First-principles data

crystal & space group & system & method & remark & result & lab value \\
\hline
LiMnScF$_6$ & P$\bar{3}$1c, no. 163 & - & DFT-HSE06 & - & sizes of the largest moments within atomic spheres (Mn) 4.32 μB & - \\
Sc2Ti5Ge2N10 & P2/m & - & r2SCAN+rVV10 & - & contrast of the reflectance between polarisations at 633 nm 12 points; mean ε2 of the transitions between bands from 800 to 2500 nm 19.4; mean absorption of a small sphere in water from 700 to 1350 nm 23.6 μm² per μm³; mean absorption of a small sphere in water from 400 to 700 nm 14.3 μm² per μm³ & - \\
BaCa3Zn4 & P4/mmm & - & DFT-r2SCAN & - & reflectance (450 nm) 57 %; reflectance (550 nm) 63 %; reflectance (633 nm) 57 %; reflectance (650 nm) 57 % & - \\
SrZn2O3 & Cmc21 & temperature: 300, grain: 20 & DFT-r2SCAN & - & lattice thermal conductivity in its best direction at 300 K by the Boltzmann equation in r2SCAN 5.29 W/(m K); mean lattice thermal conductivity with one isotope of each element at 300 K by the Boltzmann equation in r2SCAN 4.50 W/(m K); share of the heat-carrying phonons' scattering that is by four-phonon collisions at 300 K by the Boltzmann equation in r2SCAN 8.6 %; free path beyond which half of the heat is carried at 300 K by the Boltzmann equation in r2SCAN 14.6 nm; lattice thermal conductivity along a at 300 K by the Boltzmann equation in r2SCAN 3.46 W/(m K); lattice thermal conductivity along b at 300 K by the Boltzmann equation in r2SCAN 4.60 W/(m K) & - \\
NbCo$_3$In$_2$ & P4/mmm, no. 123 & - & DFT-r2SCAN & - & formation energy 0.03 eV/atom & - \\
sulvanite Cu$_3$VS$_4$ & P$\bar{4}$3m, no. 215 & Mg incorporated on the Cu sublattice & r2SCAN with HSE06 band edges & - & transition level above valence band (+1/0) 1.05 eV; transition level below conduction band (+1/0) 0.99 eV; transition level above valence band (0/-1) 1.65 eV; transition level below conduction band (0/-1) 0.38 eV & - \\
ZnS & P3m1 & - & DFT-HSE06 & - & computed band gap 3.40 eV & ZnS (β, F-43m): band gap 3.6 eV (0 K) \\
PdAg$_2$Zn & P4/mmm, no. 123 & - & DFT-r2SCAN & - & plasma frequency 6.26 eV; rms Fermi velocity 10.6 ×10⁵ m/s; resistivity times mean free path 14.3 ×10⁻¹⁶ Ω m²; lowest plasma frequency 4.78 eV; highest plasma frequency 6.88 eV; resistivity times mean free path along best axis 12.5 ×10⁻¹⁶ Ω m² & - \\
Hg2PCl2 & C2/m & - & r2SCAN+rVV10 & - & elastic constant (C44) 8.1 GPa; elastic constant (C55) 19.9 GPa; elastic constant (C66) 29.3 GPa; elastic constant (C15) -7.2 GPa; elastic constant (C25) -10.1 GPa; elastic constant (C35) 0.3 GPa & - \\
SrMo2O2(P2O7)2 & P21/c & - & r2SCAN+U & - & largest spin moment within a sphere 0.44 μB; best other order less best altermagnet -3.6 meV per magnetic atom & - \\
TeSe$_5$ & C2, no. 5 & - & DFT-r2SCAN & - & powder d 170 pm/V; largest d with pump and harmonic polarised alike 261 pm/V; Miller ratio 0.102 pm/V & - \\
Cs$_2$TeO$_4$(001) surface & Pnma, no. 62 & top layer O, then CsTeO, from the bulk band edges & DFT-r2SCAN & - & surface ionization energy 7.25 eV & - \\
La6Sb3AsP2 & C2/m & - & r2SCAN+rVV10 & - & shear modulus 38.8 GPa; Young's modulus 97.3 GPa; Poisson ratio 0.25; density 5.89 g/cm³; hydrostatic bulk modulus 65.5 GPa; universal anisotropy index 1.0 & - \\
Cs2SiCl6 & Fm-3m & - & DFT-HSE06 & - & computed band gap 4.61 eV & - \\
CaMo$_2$O$_4$ & I4$_1$/amd, no. 141 & - & DFT (LDA) & doubtful: it includes the strain energy of another functional's geometry & formation energy -2.36 eV/atom & - \\
SrZnSn$_2$(010) surface & P2$_1$/m, no. 11 & 9.0-Å-thick slab & HISS & - & computed band gap 0.00 eV & - \\
theta-TaN & - & H incorporated on the N sublattice, 5.56% H-doped & r2SCAN+SOC & - & density of states within about 0.4 eV of the Fermi level 0.197 states/eV per atom & - \\
RuPSe & P2$_1$/c, no. 14 & Br incorporated on the Se sublattice & r2SCAN with HSE06 band edges & - & emission width at 300 K (hole capture at charge 0) 0.24 eV & - \\
hexagonal manganese antimonide (10$\bar{1}$0) deposited on tetragonal copper aluminum disulfide (101) & - & - & r2SCAN+rVV10 & - & shortest distance across 2.51 Å; interface dipole -0.274 eV & - \\
zircon-type YAsO4 & I41/amd & holes & r2SCAN+SOC & - & Seebeck coefficient at 300 K (doping 1e+18 per cm³) 717 μV/K; Seebeck coefficient at 300 K (doping 1e+19 per cm³) 520 μV/K; Seebeck coefficient at 300 K (doping 1e+20 per cm³) 326 μV/K; Seebeck coefficient at 300 K (doping 1e+21 per cm³) 166 μV/K & - \\
Tl$_2$NbO$_3$F & I4mm, no. 107 & - & r2SCAN+rVV10 & - & electrons per atom (filled shells, O 2p) 4.8; band centre from the valence band top (filled shells, O 2p) -2.41 eV; electrons per atom (filled shells, F 2p) 5.6; band centre from the valence band top (filled shells, F 2p) -3.49 eV & - \\
PdSb$_2$ & Pnnm, no. 58 & - & DFT (LDA) & without LO-TO splitting & highest zone-center phonon frequency 211 cm-1 & - \\
Ni$_3$InGe$_2$ & P6/mmm, no. 191 & - & DFT-r2SCAN & - & wavelength (dip in reflectance) 440 nm; reflectance (dip in reflectance) 35 % & - \\
Y$_2$MnCoSi$_2$ & P$\bar{4}$m2, no. 115 & - & DFT-r2SCAN & - & absorption of a small sphere in water (400 to 700 nm) 16 μm²/μm³; absorption of a small sphere in water (700 to 1350 nm) 5.5 μm²/μm³ & - \\
PbGe3S4 & Pm & - & r2SCAN+SOC & - & r2SCAN gap with the coupling 0.84 eV & - \\
Sr2AmO4 & Pbam & - & DFT-r2SCAN & - & largest spin moment within a sphere 4.55 μB; best other order less best altermagnet -9.4 meV per magnetic atom & - \\
Y3NiPt2Sn3 & P-62m & - & DFT-r2SCAN & - & mean interband ε2 from 800 to 2500 nm 26 & - \\
CoSbS$_3$ & Pnma, no. 62 & F incorporated on the S sublattice, Wyckoff position 4c at (0.28, 0.25, 0.21) & r2SCAN with HSE06 band edges & - & unpaired electrons (charge +1) 0.00; unpaired electrons (charge 0) 1; unpaired electrons (charge -1) 0.00 & - \\
Li$_5$(PO$_4$)F$_2$ & Amm2, no. 38 & - & DFT-r2SCAN & - & nearest neighbours (P–O) 1.55 Å; nearest neighbours (Li–F) 1.85 Å & - \\
NbV$_2$C & Cmcm, no. 63 & - & DFT-HSE06 & - & density of states within about 0.2 eV of the Fermi level 0.281 states/eV per atom; shear modulus (Hill average) 168.8 GPa; Young's modulus (Hill average) 419.7 GPa; Poisson's ratio (Hill average) 0.243; longitudinal speed of sound in a polycrystal 8.218 km/s; transverse speed of sound in a polycrystal 4.787 km/s & - \\
Y$_4$As$_3$Sb & Cmmm, no. 65 & neutral As-site vacancy (site 1 of 2), 32-atom supercell, referenced to the pure elements & DFT-r2SCAN & - & formation energy 3.97 eV & - \\
AlGaGe$_{4}$Ni$_{4}$Si$_{2}$ & P1, no. 1 & 2 + 2 superlattice & DFT-PBEsol & - & volume 13.8 Å³/atom & - \\